Simulation summary

Crystal; Space group; Functional; Electron mass within layers [m_e]; Electron density of states mass [m_e]; Effective density of conduction states at 300 K [per cm³]; Distance to the next conduction band of its spin [eV]; Hole mass [m_e]; Hole mass within layers [m_e]
Mn2VO9; P21; r²SCAN+U+rVV10; 6.7; 5.4; 3.1e+20; 0.00; 5.0; 3.4